Al3Ga2InP6 (Cm)
functional: GGA-PBEsol
unit cell volume: 505.8 Å³
number of atoms in the cell: 24
volume per atom: 21.07 Å³

zinc-blende beryllium selenide
functional: LAK
unit cell volume (Z = 4): 140.7 Å³

In2B3Sb5 (R3m)
functional: PET-OMAD-S (machine-learned potential)
unit cell volume (hexagonal axes): 689.9 Å³
number of atoms in the cell: 30

Li3Ni2RuO6 (C2)
functional: r2SCAN+U
unit cell volume (24 atoms): 213.4 Å³
volume per atom: 8.890 Å³

InB2AlP4 (Amm2)
functional: PET-MAD-S 1.6 (machine-learned potential)
unit cell volume: 536.7 Å³
number of formula units Z: 4
volume per atom: 16.77 Å³

FeCoAs (P-62m)
functional: r2SCAN meta-GGA
unit cell volume (9 atoms): 112.1 Å³
volume per atom: 12.46 Å³

Sn3AlAg2Ge3 (Pmma)
functional: r2SCAN meta-GGA
unit cell volume (Z = 8): 1783 Å³

Ni4HfSc2Si4 (Immm)
functional: r2SCAN meta-GGA
unit cell volume (Z = 2): 306.5 Å³
volume per atom: 13.93 Å³

pentacopper silicide (P-62m)
functional: r2SCAN meta-GGA
unit cell volume: 69.07 Å³
number of formula units Z: 1

V2WMoS8 (P-6m2)
functional: rev-vdW-DF2
unit cell volume: 209.8 Å³
number of formula units Z: 1

ZnNiRuTa (F-43m)
functional: GGA-PBEsol
unit cell volume: 218.5 Å³
number of formula units Z: 4

cesium ferrate (P-3m1)
functional: r2SCAN+rVV10
unit cell volume (Z = 2): 293.6 Å³
volume per atom: 20.97 Å³